First-principles data

- HfTiC$_2$ (Pmmn, No. 59): DFT (PBEsol) unit cell volume 88.82 Å³, number of formula units Z 2
- ZrCoGe (Pnma): r2SCAN+rVV10 unit cell volume 185.6 Å³, number of formula units Z 4
- Co$_3$In$_2$Ge (Cmmm, No. 65): r2SCAN meta-GGA unit cell volume 166.5 Å³, number of formula units Z 2
- ordered Sn$_{0.5}$Si$_{0.5}$C (P6$_3$mc, No. 186): DFT (PBE) unit cell volume (8 atoms) 106.8 Å³, volume per atom 13.35 Å³
- Ti$_3$Co$_2$PdGe$_3$ (Amm2, No. 38): SevenNet-0 (machine-learned potential) unit cell volume 259.8 Å³, number of atoms in the cell 18, volume per atom 14.43 Å³
- EuCuAuGe$_2$ (F222, No. 22): DFT (PBEsol) unit cell volume 371.9 Å³, number of formula units Z 4, volume per atom 18.60 Å³
- VNbSe$_4$ (Cmmm, No. 65): DFT (PBE) unit cell volume (Z = 2) 270.5 Å³
- Ba2SrCdS4 (Cmmm): PET-OMat-S (machine-learned potential) unit cell volume (16 atoms) 478.9 Å³